PBEsol on HSE06 bands + SOC run on wurtzite GaN in P63mc, #186, (0001) in-plane biaxial strain of -3% finished: orientation-averaged electron mobility at 300 K = 1476 cm²/(V s), mean μe in the strained plane at 300 K = 1419 cm²/(V s), 300 K electron mobility, perpendicular to the plane of strain = 1591 cm²/(V s), directionally averaged hole mobility at 300 K = 75.84 cm²/(V s), mean in-plane hole mobility at 300 K (plane of strain) = 88.64 cm²/(V s), 300 K hole mobility in the direction normal to the strained plane = 50.25 cm²/(V s); vs experimental value: unstrained GaN (hexagonal, P63mc): electron mobility = 0.12 m²/(V s), or 1200 cm²/(V s) (300 K); unstrained GaN (wurtzite, P63mc): hole mobility = 30 cm²/(V s) (highest value)
PBEsol on HSE06 bands + SOC run on cubic BAs, under an applied pressure of 5 GPa finished: orientation-averaged electron mobility at 300 K = 1414 cm²/(V s), directionally averaged hole mobility at 300 K = 2108 cm²/(V s)